Computed values

Cs2OsBr2Cl4 [No. 139] / r2SCAN+rVV10 / unit-cell volume (Z = 2) 545.9 Å³
Ga2Al2PSb3 [No. 38] / r2SCAN+D4 / volume of the conventional unit cell 424.1 Å³ / number of atoms in the cell 16
Ag-Sn compound Ag4Sn [No. 12] / DFT (LDA) / volume of the unit cell (10 atoms) 173.4 Å³ / volume per atom 17.34 Å³
Mo2O2IBr3 [P1] / r2SCAN+rVV10 / unit cell volume 185.5 Å³ / number of formula units Z 1
Ta3Se3S [Cm] / DFT (PBE) / volume of the unit cell 268.4 Å³ / number of formula units Z 2 / volume per atom 19.17 Å³
CaSrZr2O6 [Amm2] / rigid-ion Morse (force field) / unit cell volume 285.1 Å³ / number of formula units Z 2
hafnium telluride (HfTe3) [No. 11] / optB86b-vdW / cell volume V 229.8 Å³ / number of formula units Z 2
Sc3As2Te [No. 12] / MS1 / cell volume V 267.7 Å³ / number of atoms in the cell 12
CaNiOS [No. 36] / DFT (PBEsol) / unit cell volume (Z = 4) 245.2 Å³
Y-Pt-Zn compound Y3Pt2Zn3 [No. 63] / DFT (r2SCAN) / unit-cell volume 657.9 Å³ / number of formula units Z 4
Sc2Se3 [Immm] / MACE-MPA-0 (machine-learned potential) / cell volume V (10 atoms) 327.5 Å³
potassium titanium ruthenium oxide (KTiRu2O6) [No. 63] / DFT (r2SCAN) / volume of the unit cell 579.6 Å³ / number of formula units Z 4
YAgCuPb [F-43m] / DFT (LDA) / unit-cell volume 308.4 Å³ / number of atoms in the cell 16
Fe-Co-Pt-Ni compound Fe2CoPtNi2 [No. 99] / HISS (remark: doubtful: the cell isn't fully relaxed) / volume of the conventional unit cell 75.13 Å³ / number of atoms in the cell 6
Ba3SiS [No. 221] / SevenNet-0 (machine-learned potential) / conventional cell volume (5 atoms) 203.5 Å³
zirconium thallium carbide (Zr8Tl5C6) [No. 10] / DFT (r2SCAN) / conventional cell volume 348.7 Å³ / number of formula units Z 1
Tc2N3F3 [No. 5] / DFT (PBEsol) / volume of the unit cell (Z = 2) 194.9 Å³ / volume per atom 12.18 Å³
NdMnSn [P63mc] / DFT (PBE) / cell volume (24 atoms) 584.9 Å³ / volume per atom 24.37 Å³
Be2SeS [No. 122] / hybrid DFT (HSE06) / unit cell volume 249.8 Å³ / number of atoms in the cell 16
FeSi-type CrSi / DFT (PBEsol) / volume of the unit cell (8 atoms) 94.08 Å³ / volume per atom 11.76 Å³
HfSi3O8 [No. 12] / DFT (LDA) / unit cell volume (24 atoms) 209.6 Å³
AuI [P42/ncm] / DFT (r2SCAN) / unit-cell volume (Z = 4) 274.4 Å³
AuC2N3 [No. 63] / r2SCAN+D3(BJ) / unit cell volume (24 atoms) 329.1 Å³
Au-In compound Au3In4 [No. 166] / DFT (PBEsol) / unit cell volume (hexagonal axes, 21 atoms) 461.9 Å³ / volume per atom 21.99 Å³
Al2NP [No. 156] / DFT (PBE) / volume of the unit cell 61.27 Å³ / number of atoms in the cell 4
CaPb2TeO6 [P21/c] / r2SCAN+rVV10 / volume of the conventional unit cell (20 atoms) 283.0 Å³
C11b Zr2Pd / r2SCAN-L / volume of the conventional unit cell (Z = 2) 121.1 Å³
RbBe3ZnPAs2 [No. 25] / DFT (r2SCAN) / cell volume V (8 atoms) 148.1 Å³
GeGa2Sb2Te7 [P3m1] / DFT (LDA) / cell volume (Z = 1) 335.3 Å³
GeC [R-3m] / GFN1-xTB (tight binding) / volume of the conventional unit cell (hexagonal axes, 12 atoms) 155.1 Å³
molybdenum sulfide (Mo2S3) [No. 11] / PET-OMATPES (a learned potential that was trained on r2SCAN), at its own relaxed structure and not DFT's / cell volume V (Z = 2) 166.6 Å³ / volume per atom 16.66 Å³
tetragonal BaO2 [I4/mmm] / PET-MAD-S 1.6 (machine-learned potential) / unit cell volume (Z = 2) 98.87 Å³